First-principles data

* Ge5Si (space group C2), neutral Si vacancy, 48-atom cell: r²SCAN mean outward shift of the defect site's first shell of neighbours 0.189 Å, largest shift of a host atom 0.815 Å
* Al<sub>2</sub>CuRh<sub>3</sub> (space group P4/mmm, #123), v<sub>Al</sub><sup>0</sup> defect, periodic cell with 24 atoms: r²SCAN mean outward shift of the defect site's first shell of neighbours -0.036 Å, largest shift of a host atom 0.127 Å
* CrMo<sub>6</sub>TiN<sub>8</sub> (space group P-1, #2), v<sub>Mo</sub><sup>0</sup> defect (site 1 of 3), periodic cell with 32 atoms: r²SCAN mean outward shift of the defect site's first shell of neighbours 0.054 Å, largest shift of a host atom 0.281 Å
* ordered PtNiGe<sub>0.5</sub>Si<sub>0.5</sub> (space group P4mm, #99), Ni<sub>Si</sub><sup>0</sup> defect, periodic cell with 24 atoms: r²SCAN mean outward shift of the defect site's first shell of neighbours 0.045 Å, largest shift of a host atom 0.217 Å
* RhIrMnHf (space group F-43m, #216), Mn<sub>Rh</sub><sup>0</sup> defect, periodic cell with 32 atoms: GGA-PBEsol mean outward shift of the defect site's first shell of neighbours -0.044 Å, largest shift of a host atom 0.057 Å
* ordered Ga<sub>0.75</sub>Al<sub>0.25</sub>P<sub>0.25</sub>As<sub>0.75</sub> (space group Pmm2, #25), P<sub>Al</sub><sup>0</sup> defect, periodic cell with 32 atoms: r²SCAN mean outward shift of the defect site's first shell of neighbours 0.061 Å, largest shift of a host atom 0.166 Å
* Ta3Mo2 (space group R-3m), neutral Mo vacancy, 35-atom cell: r²SCAN mean outward shift of the defect site's first shell of neighbours -0.065 Å, largest shift of a host atom 0.120 Å
* Ru<sub>3</sub>WGe<sub>4</sub> (space group R3, #146), v<sub>Ru</sub><sup>0</sup> defect, periodic cell with 32 atoms: r²SCAN mean outward shift of the defect site's first shell of neighbours -0.053 Å, largest shift of a host atom 0.218 Å
* ScAgPtO4 (space group Imma), neutral O vacancy (next to 1 Ag, 2 Pt and 1 Sc), 28-atom cell: r²SCAN mean outward shift of the defect site's first shell of neighbours -0.267 Å, largest shift of a host atom 1.078 Å